antifluorite K₂S, geometry from r2SCAN plus rVV10 nonlocal correlation; G0W0 and the Bethe-Salpeter equation, for the lowest exciton, which may be dark or indirect (remark: estimated for the indirect exciton, with the direct one at 3.86 eV); calculated optical (excitonic) gap 3.70 eV